Task: estimate the r2SCAN+rVV10 result for Sr4SCl6 (#137).
Answer: shortest Sr–S bond length 2.84 Å and shortest Sr–Cl bond length 2.91 Å

Task: estimate the r²SCAN result for Ca2IrO4 (#61).
Answer: shortest Ir–O bond length 1.98 Å and shortest Ca–O bond length 2.27 Å

Task: estimate the r²SCAN result for Zr5RuRh4 (#123).
Answer: shortest Zr–Ru bond length 2.82 Å and shortest Zr–Rh bond length 2.83 Å

Q: What does r²SCAN give for HgB4O6F2 (#2)?
A: The shortest B–O bond length is 1.34 Å, the shortest B–F bond length is 1.41 Å and the shortest Hg–O bond length is 2.16 Å.

Task: estimate the r²SCAN result for La2Co3As4 (#115).
Answer: shortest Co–As bond length 2.31 Å and shortest La–Co bond length 3.13 Å

Q: What does r2SCAN+rVV10 give for RbCuBr6 (#2)?
A: The shortest Cu–Br bond length is 2.33 Å, the Br–Br nearest-neighbor distance is 2.47 Å and the shortest Rb–Br bond length is 3.41 Å.

Q: What does r²SCAN give for Fe2TaSi (Cmcm)?
A: The shortest Fe–Si bond length is 2.31 Å and the shortest Ta–Si bond length is 2.63 Å.

Q: What does r²SCAN give for Na3Cd2PaS6 (#12)?
A: The shortest Pa–S bond length is 2.66 Å, the shortest Cd–S bond length is 2.74 Å and the shortest Na–S bond length is 2.86 Å.